Simulation summary

1. amorphous SiO2/largely crystalline HfO2 with an oxide layer of 75% Na and 25% Ta: r²SCAN with HSE06's opening (remark: a learned potential made the glass) theoretical VBM-to-CBM gap of the slab 4.646 eV
2. amorphous SiO2/largely crystalline HfO2 with an oxide layer of 75% B and 25% Nb: r²SCAN with HSE06's opening (remark: a learned potential made the glass) theoretical VBM-to-CBM gap of the slab 4.386 eV